Compound, Symmetry, Functional, Energy separation between the two highest valence bands [eV]
Ga2 O6 Sr3, "I4/mmm, #139", r2SCAN, 0.08
O3 Sc2, "Pna2₁, #33", r2SCAN, 0.00
K2Li2ThSe4, C2/m, r²SCAN+rVV10, 0.00
C19H13BrO3S, P-1, r²SCAN+rVV10, 0.00
Br6 Ge1 Ho1 Tl1, "P312, #149", r²SCAN+rVV10, 0.99
RhAs2, P21/c, r2SCAN, 0.02
K1 O10 P3 Th1, "P2₁2₁2₁, #19", r2SCAN, 0.00
K4 O6 Os1, "R3̄c, #167", r2SCAN, 0.00
Ba1 La2 O14 Te5, "C2/c, #15", r2SCAN, 0.00
Bi1 Cr2 Na1 O8, "I4̄m2, #119", r2SCAN, 0.05
Cs3YTa2O8, P-3m1, r2SCAN, 0.00
(H3O)2KAlF6, Pa-3, r2SCAN, 0.00